First-principles data

- Ti₈Bi₉ (P4/nmm): DFT-r2SCAN Fermi-level density of states g(E_F) in the presence of SOC 0.55 per eV per atom
- CoNiPt₄ (P4/mmm): DFT-r2SCAN Fermi-level density of states g(E_F) in the presence of SOC 0.82 per eV per atom, atomization energy per atom with SOC 5.08 eV per atom
- La6Rh2Ir (P21/c): DFT-r2SCAN Fermi-level density of states g(E_F) in the presence of SOC 1.03 per eV per atom, atomization energy per atom with SOC 5.04 eV per atom
- YPtAs (P6₃/mmc): DFT-r2SCAN Fermi-level density of states g(E_F) in the presence of SOC 0.24 per eV per atom
- Ag₃Sc₃ZrTe₈ (R3̄m): r2SCAN+rVV10 Fermi-level density of states g(E_F) in the presence of SOC 0.02 per eV per atom
- HfNbAl (Imma): DFT-r2SCAN Fermi-level density of states g(E_F) in the presence of SOC 0.89 per eV per atom, atomization energy per atom with SOC 5.63 eV per atom
- BaAuAmSe₃ (Cmcm): r2SCAN+rVV10 Fermi-level density of states g(E_F) in the presence of SOC 0.65 per eV per atom
- Nb₄AuC₂As (P6̄m2): DFT-r2SCAN Fermi-level density of states g(E_F) in the presence of SOC 0.35 per eV per atom